Simulation summary

According to PET-MAD-S 1.6 (machine-learned potential), RbKNaF3 (Imm2) (remark: doubtful: the cell and its end members may not have kept one structure) has an energy of mixing from RbNa2F3 and RbK2F3 in the Immm structure of 27.46 meV/atom.